compound & space group & system & theory & remark & result \\
\hline
TlHg₅Cl₁₁ & C2/m, monoclinic & electrons in the conduction band & HSE06+SOC & - & thermoelectric power at 600 K and a carrier density of 1e+18 cm⁻³ -537 uV/K; thermoelectric power at 600 K and a carrier density of 1e+19 cm⁻³ -340 uV/K; thermoelectric power at 600 K and a carrier density of 1e+20 cm⁻³ -157 uV/K \\
SmAlGe & I4₁md, tetragonal & p-type transport & r²SCAN+SOC & The undoped crystal's own electrons and holes change the coefficient by 10 μV/K or more up to 10²⁰ per cm³ at 300 K, up to 10²⁰ at 600 K and up to 10²¹ at 900 K, and the second set's often at heavier doping and lower temperature too. Those values, of which some even have their sign reversed, hang on the overlap, and on giving electrons and holes the same relaxation time. r2SCAN can close a real gap. In the DFT code and without spin-orbit coupling, HSE06 gives these bands no gap & thermoelectric power at 600 K and a carrier density of 1e+18 cm⁻³ 4 uV/K; thermoelectric power at 600 K and a carrier density of 1e+19 cm⁻³ 9 uV/K; thermoelectric power at 600 K and a carrier density of 1e+20 cm⁻³ 49 uV/K; thermoelectric power at 600 K and a carrier density of 1e+21 cm⁻³ 69 uV/K \\
MgNi₃B₂ & P6₄22, hexagonal & p-type transport & r²SCAN+SOC & The undoped crystal's own electrons and holes change the coefficient by 10 μV/K or more up to 10²¹ per cm³ at 300 K, up to 10²¹ at 600 K and up to 10²¹ at 900 K, and the second set's often at heavier doping and lower temperature too. Those values hang on the overlap, and on giving electrons and holes the same relaxation time. r2SCAN can close a real gap & thermoelectric power at 600 K and a carrier density of 1e+18 cm⁻³ 35 uV/K; thermoelectric power at 600 K and a carrier density of 1e+19 cm⁻³ 35 uV/K; thermoelectric power at 600 K and a carrier density of 1e+20 cm⁻³ 37 uV/K; thermoelectric power at 600 K and a carrier density of 1e+21 cm⁻³ 49 uV/K \\
Ba₃Sc₂O₆ & I4/mmm, tetragonal & electrons in the conduction band & r²SCAN+SOC & - & thermoelectric power at 600 K and a carrier density of 1e+18 cm⁻³ -602 uV/K; thermoelectric power at 600 K and a carrier density of 1e+19 cm⁻³ -404 uV/K; thermoelectric power at 600 K and a carrier density of 1e+20 cm⁻³ -206 uV/K; thermoelectric power at 600 K and a carrier density of 1e+21 cm⁻³ -42 uV/K \\